MgHgSe2 (Pmn21), neutral magnesium vacancy (VMg), pure-element reservoirs, 32-atom supercell | r²SCAN | defect formation enthalpy ΔHf: 5.1 eV
CoNiGa2 (P4/mmm) | r²SCAN | mean interband ε″ (800–2500 nm): 9.8
SrCoB (P4/nmm) | r²SCAN | electron-phonon resistivity at 300 K: 19 uOhm cm
WHfS2Se2 (R3m) | r2SCAN+rVV10 (remark: without LO-TO splitting) | highest-frequency Γ mode without LO–TO splitting: 394 cm⁻¹
SrIn2SnBi2 (Pmc21) | r2SCAN+rVV10 | In 5s PDOS per atom integrated over occupied states: 1.6 | barycentre of the filled part of the In 5s band referenced to the Fermi energy: -4.59 eV | In 5p PDOS per atom integrated over occupied states: 1.6 | Sn 5s PDOS per atom integrated over occupied states: 1.7 | barycentre of the filled part of the Sn 5s band referenced to the Fermi energy: -6.90 eV | Sn 5p PDOS per atom integrated over occupied states: 2.5
Pb2MgSbBi (Cmc21), at the lattice parameters of Ca2MgSbBi | HSE | theoretical band gap: 0.0 eV
MgGaAlTe2Se2 (C2) | r2SCAN+rVV10 | max. phonon frequency: 374 cm⁻¹ | frequency of the highest longitudinal optical (LO) mode at the Γ point: 374 cm⁻¹ | average phonon frequency ⟨ω⟩: 170 cm⁻¹ | Debye temperature from the mean phonon frequency: 326 K | largest gap in the vibrational density of states (VDOS): 33 cm⁻¹ | zero-point energy (ZPE): 31.6 meV per atom
Ba12Rh2Ag5 (C2/m) | r²SCAN | Ba 5d PDOS at EF (states/eV/Ba atom): 0.69 | Rh 4d PDOS at EF (states/eV/Rh atom): 0.090 | Ag 4d PDOS at EF (states/eV/Ag atom): 0.013
Pd9AuAl2 (P4/mmm) | r²SCAN | free-carrier plasma energy without interband screening: 4.07 eV | smallest principal value of unscreened ħω_p: 3.84 eV | quasi-static Q_LSPR (−ε1/ε2) at 633 nm: 0.52 | solar absorptance αs (opaque): 32 % | visible light transmittance of a 10 nm film: 25 % | width of the hyperbolic region: 0.00 eV
Mn5Si3 (I4/mcm) | r²SCAN | bulk resistivity times mean free path along the axis where the product is largest: 36.5 ×10⁻¹⁶ Ω m² | current spin polarization: 12 %
D022 TaAl3 (I4/mmm), -1% biaxial strain in the (001) plane | HSE | theoretical band gap: 0.0 eV; vs lab value: unstrained TaAl3 (I4/mmm): band gap 0 eV (metallic, no gap)
Ti5Ru6Bi2 (I4/mmm), (001) face | r²SCAN | work function: 3.6 eV
CmIrH6 (R-3m) | r2SCAN shifted to the HSE06 gap | refractive index perpendicular to the c axis at 589 nm: 2.70 | refractive index along the c axis at 589 nm: 2.76
YMgAl (P-62m), electrons in the conduction band | HSE06 + spin-orbit coupling | thermoelectric power at 900 K and a carrier density of 1e+18 cm⁻³: -22 μV K⁻¹ | thermoelectric power at 900 K and a carrier density of 1e+19 cm⁻³: -22 μV K⁻¹ | thermoelectric power at 900 K and a carrier density of 1e+20 cm⁻³: -25 μV K⁻¹ | thermoelectric power at 900 K and a carrier density of 1e+21 cm⁻³: -39 μV K⁻¹
P63/mmc Sc2O2S(0001) on R-3m NaScO2(0001) | r2SCAN+rVV10 with HSE06 band edges | valence band offset of Sc2O2S with respect to NaScO2: -2.07 eV | conduction band offset of Sc2O2S with respect to NaScO2: -4.61 eV
Fe2Pd3Au (P4/mmm) | r²SCAN | magnetic moment on the iron atom: 3.32 Bohr magnetons
Hf4IrBi2 (I4/mcm) | r²SCAN | Vzz(Hf): 17.3 ×10²¹ V/m² | magnitude of the Hf quadrupole coupling constant: 1410 MHz | Hf NQR frequency ν_NQR (highest line): 302 MHz | Vzz(Bi): 19.4 ×10²¹ V/m²
KAlH4P4O14 (P-1) | r2SCAN+rVV10 | valence band DOS mass: 8.0 m₀ | valence band effective density of states Nv at 300 K: 5.7e+20 cm^-3 | energy separation ΔE to the next valence band: 0.11 eV
Bi3NbO7 (P-1), (010) face, Bi-terminated, with Bi and O beneath | r²SCAN | surface formation energy: 0.6 J m⁻²
AgMn(PO4)2 (C2/m) | r2SCAN+U | avg. Bader charge (Ag): 1.19 e | avg. Bader charge (Mn): 2.13 e | avg. Bader charge (P): 3.87 e | avg. Bader charge (O): -1.38 e
6H-SiC(0001)–MoRh3 interface | r2SCAN with HSE06 band edges (remark: this method failed its lab check) | Schottky barrier to the conduction band: 1.70 eV | Schottky barrier to the valence band: 1.21 eV
RbInAl2I8 (P-3) | r2SCAN+rVV10 | avg. Bader charge (Rb): 0.89 e | avg. Bader charge (In): 0.66 e | avg. Bader charge (Al): 2.19 e | avg. Bader charge (I): -0.74 e
RhPtIn4 (P4/mmm) | r²SCAN | free-carrier plasma energy without interband screening: 7.16 eV | smallest principal value of unscreened ħω_p: 6.99 eV | lowest plasmon frequency: 12.81 eV | quasi-static Q_LSPR (−ε1/ε2) at 633 nm: 1.3 | solar absorptance αs (opaque): 27 % | visible light transmittance of a 10 nm film: 47 %
scheelite-type sodium periodate | BLYP | E_form: -0.5 eV atom⁻¹; vs lab value: formation enthalpy -429.3 kJ/mol (298.15 K)